DFT results

With mBJ, we obtain for cubic NaBaHgSb in F-43m (remark: doubtful) a directional harmonic mean hole mass ⟨1/mh*⟩⁻¹ of 0.658 mₑ.

With MS-PBEl, we obtain for tetragonal Na2RaSnSe4 in I-42m (remark: doubtful) a directional harmonic mean hole mass ⟨1/mh*⟩⁻¹ of 1.190 mₑ.

Calculations on monoclinic ordered GeS0.25Se0.75 in Pm ([010] axis strained uniaxially by +2%) with r2SCAN+rVV10 (remark: doubtful) yield a directional harmonic mean hole mass ⟨1/mh*⟩⁻¹ of 0.559 mₑ.

With LMBJ, we obtain for MgCd3SeS3 in R3m a directional harmonic mean hole mass ⟨1/mh*⟩⁻¹ of 0.621 mₑ.

With r2SCAN meta-GGA, we obtain for monoclinic Na2HgSiS2Se2 in C2 a directional harmonic mean hole mass ⟨1/mh*⟩⁻¹ of 1.243 mₑ.

With r2SCAN+D3(BJ)-ATM, we obtain for orthorhombic ordered Mo0.75W0.25S2 in Imm2 a directional harmonic mean hole mass ⟨1/mh*⟩⁻¹ of 0.714 mₑ.

Calculations on wolframite-type magnesium molybdate in P2/c with optB86b-vdW yield a directional harmonic mean hole mass ⟨1/mh*⟩⁻¹ of 2.929 mₑ.

Calculations on rhombohedral MgPdO3 in R-3 with r2SCAN meta-GGA (remark: doubtful) yield a directional harmonic mean hole mass ⟨1/mh*⟩⁻¹ of 3.044 mₑ.

With DFT-LDA, we obtain for BaCaMg4Sb4 in Cmme (2 + 2 superlattice) (remark: doubtful) a directional harmonic mean hole mass ⟨1/mh*⟩⁻¹ of 0.328 mₑ.

Calculations on monoclinic Be2Hg4Te5Se in Cm with r2SCAN meta-GGA yield a directional harmonic mean hole mass ⟨1/mh*⟩⁻¹ of 0.154 mₑ, a highest Γ-point phonon frequency of the simulation cell of 460.1 cm-1 and an energy relative to the composition-weighted average of BeHg2Te3 and BeHg2Se3 in their Cmc21 forms of 1.593 meV/atom.

Calculations on trigonal RbCrTeO6 in P312 with mBJ (remark: doubtful) yield a directional harmonic mean hole mass ⟨1/mh*⟩⁻¹ of 3.829 mₑ.

Calculations on orthorhombic CsMg3CdBi3 in Pmm2 with r2SCAN meta-GGA yield a directional harmonic mean hole mass ⟨1/mh*⟩⁻¹ of 0.281 mₑ, a polycrystalline shear modulus in the Voigt-Reuss-Hill approximation of 13.74 GPa, a VRH Young's modulus of 34.16 GPa, a Voigt-Reuss-Hill Poisson ratio ν_VRH of 0.243 and a polycrystalline longitudinal sound velocity of 2.647 km/s.